Computed values

- Nb11Co4Ir9 (Cmmm, No. 65): DFT (r2SCAN) magnetic moment 0.00 μB/formula unit